Calculated properties

KB₂F₇ (space group Pca2₁, no. 29), temperature: 77 | PET-MAD, anharmonic (SCPH), on a structure that the potential relaxed and DFT didn't | lowest static frequency in the superlattice at 77 K by SCPH in a learned potential -3 cm⁻¹ | static frequency of the softest mode that doubles the cell at 77 K by SCPH in a learned potential -3 cm⁻¹ | static frequency of the lowest optical mode at Γ at 77 K by SCPH in a learned potential 12 cm⁻¹ | static frequency of the lowest optical mode at Γ, if it's polar, at 77 K by SCPH in a learned potential 12 cm⁻¹ | anharmonicity σ, with zero-point motion, at 77 K by SCPH in a learned potential 0.25 | volume at 77 K by SCPH in a learned potential 13.69 Å³ per atom